First-principles data

formula	symmetry	theory	result
Sr2HCl2F	P4/nmm	r²SCAN	conventional cell volume (Z = 2) 236.3 Å³
C22H16O2	Pc	r2SCAN+rVV10	conventional cell volume 751.2 Å³; number of formula units Z 2
LaO4V	I4_1/a	WC	conventional cell volume 317.0 Å³; number of formula units Z 4; volume per atom 13.21 Å³
HfMoNb2	P4/mmm	r²SCAN	conventional cell volume (Z = 1) 73.28 Å³; volume per atom 18.32 Å³
KN3	R-3m	PBEsol+D3(BJ)	conventional cell volume (hexagonal axes, 12 atoms) 234.2 Å³
Cl4Cs2Mg	I4/mmm	HSE06	conventional cell volume (Z = 2) 446.6 Å³
AlGeP	P3m1	r²SCAN	conventional cell volume 128.3 Å³; number of formula units Z 2; volume per atom 21.38 Å³
Al4Mo3Rh	Cmmm	PET-OMat-S (machine-learned potential)	conventional cell volume 239.3 Å³; number of formula units Z 2
Y2CrN	C2/m	MACE-MPA-0 (machine-learned potential)	conventional cell volume 156.0 Å³; number of formula units Z 2
CaAuN	P42/mmc	r²SCAN	conventional cell volume 105.6 Å³; number of formula units Z 2
AlPd2	I4/mmm	r²SCAN	conventional cell volume 86.07 Å³; number of atoms in the cell 6
chalcopyrite AgGaSe2	I-42d	PBEsol	conventional cell volume (16 atoms) 388.5 Å³
Pd2Ag7	P-31m	EAM (force field)	conventional cell volume (Z = 1) 148.1 Å³
Hf3SeTe2	R32	vdW-DF3-opt2	conventional cell volume (hexagonal axes) 393.6 Å³; number of formula units Z 3
CaClNSr	Imma	r2SCAN+rVV10	conventional cell volume (32 atoms) 660.5 Å³; volume per atom 20.64 Å³
NaAgO	I4/mmm	PET-OMat-S (machine-learned potential)	conventional cell volume (Z = 8) 428.0 Å³
Ba2MgMoO6	R-3m	r²SCAN	conventional cell volume (hexagonal axes) 827.4 Å³; number of atoms in the cell 60
GeO4Zr	I4_1/a	r2SCAN+rVV10	conventional cell volume (Z = 4) 250.3 Å³; volume per atom 10.43 Å³
BGa4P5	I-4m2	PET-OMat-S+D3(BJ) (machine-learned potential)	conventional cell volume 364.0 Å³; number of formula units Z 2; volume per atom 18.20 Å³
SrSiF6	Fm-3m	r²SCAN	conventional cell volume (32 atoms) 551.4 Å³; volume per atom 17.23 Å³
LiTaSe3	R3c	r²SCAN	conventional cell volume (hexagonal axes, Z = 6) 663.1 Å³
wurtzite ZnSe	P63mc	PBEsol	conventional cell volume 89.72 Å³; number of formula units Z 2
CGd2O	I4_1/amd	r²SCAN	conventional cell volume (Z = 4) 254.6 Å³
GaO6Y3	R3	PBE	conventional cell volume (hexagonal axes, 30 atoms) 402.6 Å³; volume per atom 13.42 Å³